Simulation summary

Task: estimate the self-consistent phonons (a learned potential corrected by PBEsol, on DFT's structure as the potential relaxed it when warm) result for NaN3 in #194 (temperature: 600).
Answer: phonon entropy Sph (600 K, SCPH, PBEsol-corrected machine-learning force field) 145.2 J/(mol K)